| compound | symmetry | case | theory | result |
|---|---|---|---|---|
| Co₈N | Fm3̄m | - | r2SCAN+DMFT at 600 K with a fixed double counting | magnetic-ion contribution to the states at the poorer edge of the DMFT gap (0 if there is no gap or a wide band sets it) 0.00 % |
| L12 Mn3Sb | Pm-3m | double counting: fixed, kelvin: 600 | PBEsol+DMFT at 600 K with a fixed double counting | magnetic-ion contribution to the states at the poorer edge of the DMFT gap (0 if there is no gap or a wide band sets it) 0.00 %; mean long-time local moment on manganese in dynamical mean-field theory 3.40 Bohr magnetons |
| Ge2ReO6 | P-31m | double counting: following, kelvin: 600 | r2SCAN+DMFT at 600 K | magnetic-ion contribution to the states at the poorer edge of the DMFT gap (0 if there is no gap or a wide band sets it) 74 % |
| Mn3TiTe4 | P-43m | double counting: fixed, bands: pbesol, kelvin: 600 | PBEsol+DMFT at 600 K with a fixed double counting | magnetic-ion contribution to the states at the poorer edge of the DMFT gap (0 if there is no gap or a wide band sets it) 0.00 %; mean long-time local moment on manganese in dynamical mean-field theory 4.31 Bohr magnetons |
| MoMn2B4 | Immm | - | r2SCAN+DMFT at 600 K with a fixed double counting | magnetic-ion contribution to the states at the poorer edge of the DMFT gap (0 if there is no gap or a wide band sets it) 0.00 % |
| LiNb₂VRh₄Sb₃Te | P4̄2m | double counting: fixed, bands: pbesol, kelvin: 600 | PBEsol+DMFT at 600 K with a fixed double counting | magnetic-ion contribution to the states at the poorer edge of the DMFT gap (0 if there is no gap or a wide band sets it) 0.00 % |
| Na₃Fe₂IrAs₃ | Pmmn | double counting: fixed, bands: r2scan, kelvin: 600 | r2SCAN+DMFT at 600 K with a fixed double counting | magnetic-ion contribution to the states at the poorer edge of the DMFT gap (0 if there is no gap or a wide band sets it) 0.00 % |